With r²SCAN+rVV10, we obtain for amorphous Si–La–O–N (30.2 at.% Si, 9.5 at.% La, 31.3 at.% O and 28.9 at.% N) (remark: a learned potential made the glass) a density of 3.81 g/cm³. Calculations on Pt₄PdFe₇ (space group P1̄, #2) with DFT-PBEsol yield a density of 13.52 g/cm³, a mean distance to the nearest neighbour of 2.577 Å, a lattice constant a of 5.244 Å, a lattice constant b of 5.835 Å, a lattice constant c of 5.994 Å and a mean distance from the Fe site to its 12 nearest neighbours of 2.639 Å. With DFT-r2SCAN, we obtain for CrNi8Si2 (space group Immm) a density of 7.93 g/cm³, an energy above competing phases of 62 meV/atom, a cohesive energy of 4.81 eV/atom and a states at Fermi level of 0.66 per eV per atom. With r²SCAN+rVV10, we obtain for RbLa(SeO3)2 (space group C2/c) a density of 4.61 g/cm³, an energy above competing phases of -4 meV/atom and a cohesive energy of 4.71 eV/atom. With DFT-r2SCAN, we obtain for La₃Ni₂Cu₉ (space group Immm, #71) a density of 7.98 g/cm³, an energy above competing phases of 47 meV/atom, a cohesive energy of 4.14 eV/atom and a states at Fermi level of 0.39 per eV per atom. With DFT-r2SCAN, we obtain for Zr₂CoN (space group Cmcm, #63) a density of 7.32 g/cm³, an energy above competing phases of 176 meV/atom, a cohesive energy of 6.18 eV/atom and a states at Fermi level of 0.53 per eV per atom. With DFT-r2SCAN, we obtain for TiTcSn₄ (space group I4/mcm, #140) a density of 8.09 g/cm³, an energy above competing phases of 14 meV/atom, a cohesive energy of 4.17 eV/atom and a states at Fermi level of 0.13 per eV per atom. With DFT-PBEsol, we obtain for Y₃As₄ (space group I4̄3d, #220) a density of 6.130 g/cm³, a mean distance to the nearest neighbour of 2.917 Å, a lattice constant a of 8.498 Å and a mean distance from the Y site to its 8 nearest neighbours of 2.941 Å. With r²SCAN+rVV10, we obtain for amorphous AsSbSe (atomic ratio As:Sb:Se = 35:31:34) (remark: a learned potential made the glass) a density of 5.22 g/cm³. Calculations on Ce₃CoSn (space group Pm3̄m, #221) with DFT-PBEsol yield a density of 7.732 g/cm³, a mean distance to the nearest neighbour of 2.732 Å, a lattice constant a of 5.045 Å and a mean distance from the Ce site to its 2 nearest neighbours of 2.523 Å. With r²SCAN+rVV10, we obtain for TlGaAl₂As₄ (space group I4̄, #82) a density of 5.38 g/cm³, an energy above competing phases of 43 meV/atom and a cohesive energy of 3.52 eV/atom. Calculations on C₃₂H₃₄N₂O₂S₂ (space group P1̄, #2) (pressure: 4.5 GPa) with r²SCAN+D3(BJ) yield a density of 1.692 g/cm³, a mean distance to the nearest neighbour of 1.160 Å, a shortest distance from N to its first shell of neighbours of 1.375 Å, a longest distance from N to its first shell of neighbours of 1.438 Å and a change in volume of -17.42 %.